First-principles data

Crystal; Space group; Theory; Volume per atom [Å³ per atom]
MgScCu2; Fm-3m; TM; 15.7